Pt5Se4(001)/RuSi(110) stack / r²SCAN+rVV10 with HSE06 band edges (remark: this method failed a lab check: a barrier's change between two metals on one substrate) / barrier height ΦBn 0.40 eV / barrier height ΦBp 0.29 eV
ordered Ti0.5Zr0.5TaSi [I4mm, #107] / DFT (PBEsol) (remark: without LO-TO splitting) / ω_max(Γ) 395 cm^-1
BaSiN2 [Cmce, #64], substitutional O impurity at the N site (ON), site 8f at 0 0.1 0.42, in the growth that favours it most / r²SCAN with HSE06 band edges / charge-state +1 formation energy (EF at the VB maximum) -1.57 eV / charge-state 0 formation energy (EF at the VB maximum) 2.00 eV / charge-state -1 formation energy (EF at the VB maximum) 4.79 eV
C13H8N2O5 [Fdd2, #43] / r²SCAN+rVV10 / dNN(C–H) 1.08 Å / dNN(C–O) 1.23 Å / dNN(O–N) 1.23 Å / nearest-neighbour spacing d(C–C) 1.38 Å